Simulation summary

Calculations on Li5Al3Si2P2 (No. 137) with hybrid DFT (HSE06) yield a magnetization M of 0.00 μ_B/atom.
With r²SCANh, we obtain for RbLuW2O8 (No. 49) a magnetization M of 0.00 μ_B/atom.
With r²SCAN+rVV10, we obtain for Eu2OI2 (P-3m1) a magnetization M of 2.80 μ_B/atom.
With DFT (r2SCAN), we obtain for Sr3AlO4F (I4/mcm) a magnetization M of 0.00 μ_B/atom.
Calculations on BaFe2Se4 (No. 66) with DFT (r2SCAN) yield a magnetization M of 0.00 μ_B/atom.
With r²SCAN+rVV10, we obtain for Pb2RuI6 (P21/c) a magnetization M of 0.00 μ_B/atom.
With DFT (r2SCAN), we obtain for Rb2TaSbO6 (No. 225) a magnetization M of 0.00 μ_B/atom.
Calculations on Mg4PbBi (No. 123) with DFT (r2SCAN) yield a magnetization M of 0.00 μ_B/atom.
Calculations on Tl2GeF6 (P-3m1) with r²SCAN+rVV10 yield a magnetization M of 0.00 μ_B/atom.
Calculations on K2Ge4Se9 (No. 1) with DFT (r2SCAN) yield a magnetization M of 0.00 μ_B/atom.
Calculations on SrHg2 (No. 191) with r²SCAN+rVV10 yield a magnetization M of 0.00 μ_B/atom.
With DFT (r2SCAN), we obtain for CuNiTe2O8 (No. 14) a magnetization M of 0.00 μ_B/atom.
Calculations on L12 LaPd3 (Pm-3m) with DFT-PBE yield a magnetization M of 0.00 μ_B/atom.
With DFT-PBE, we obtain for FeCo2Sn3 (No. 65) (+1% uniaxial strain along [100]) a magnetization M of 0.30 μ_B/atom.
Calculations on Pt2Al (No. 12) with DFT-PBE yield a magnetization M of 0.00 μ_B/atom.
Calculations on K3P (No. 194) with DFT (r2SCAN) yield a magnetization M of 0.00 μ_B/atom.
Calculations on TlLuTeSe (R3m) with r²SCAN+rVV10 yield a magnetization M of 0.00 μ_B/atom.
With DFT (r2SCAN), we obtain for Cs2CaNiF6 (No. 225) (remark: the magnetic order is undecided) a magnetization M of 0.00 μ_B/atom.
Calculations on Ga2Se5 (No. 87) with DFT-PBE yield a magnetization M of 0.00 μ_B/atom.
Calculations on Sr3AgAu2Sb3 (No. 194) with DFT (r2SCAN) yield a magnetization M of 0.00 μ_B/atom.
Calculations on vacancy-ordered double perovskite Cs2TeCl6 (No. 225) with HSEsol yield a magnetization M of 0.00 μ_B/atom.
Calculations on Ba2PbThO6 (No. 148) with DFT (r2SCAN) yield a magnetization M of 0.00 μ_B/atom.
Calculations on Al3V5O12 (No. 1) with r²SCAN+U yield a magnetization M of 0.00 μ_B/atom.
With DFT (r2SCAN), we obtain for Ca(SCN)2 (No. 14) a magnetization M of 0.00 μ_B/atom.